| Formula | Symmetry | System | Method | Result |
|---|---|---|---|---|
| BiSn4In | C2/m | - | r²SCAN | reflectance (450 nm) 81 %; reflectance (550 nm) 81 %; reflectance (633 nm) 79 %; reflectance (650 nm) 79 % |
| ilmenite-type TiZnO3 | R-3 | uniaxial strain ∥ [0001]: -0.5% | r²SCAN | hole mass (harmonic mean over directions) 1.444 m_e; energy relative to the unstrained cell 0.213 meV/atom; uniaxial stress, positive in tension -1.197 GPa |
| Ni5Pt2 | C2/m | - | r²SCAN | sizes of spin moments (with spin-orbit coupling, Ni) 0.84 μB; sizes of spin moments (with spin-orbit coupling, Pt) 0.34 μB; net spin moment (with spin-orbit coupling) 4.49 μB per formula unit |
| V5KSe8 | Cm | - | r²SCAN | energy above hull 0.0 meV/atom; cohesive energy 4.25 eV/atom; density 5.14 g/cm³ |
| MgCu3Zn3 | P63/m | - | r²SCAN | states at the Fermi level per eV per atom of its element (Cu 3d) 0.075; states at the Fermi level per eV per atom of its element (Zn 3d) 0.007 |
| NpCd2CaO6 | R3 | - | r2SCAN shifted to the HSE06 gap | refractive index at 589 nm (across c) 2.10; refractive index at 589 nm (along c) 2.06 |
| HgZn3S4 | Pmn21 | - | r²SCAN | bulk over shear modulus 2.52; longitudinal sound speed 4.63 km/s; transverse sound speed 2.36 km/s; mean sound speed 2.64 km/s; Debye temperature 285 K; minimum lattice thermal conductivity 0.68 W/(m K) |
| TaCuS2 | P63/mmc | - | r²SCAN | interband ε2 (3 eV) 6.5; interband ε2 (5 eV) 8.9 |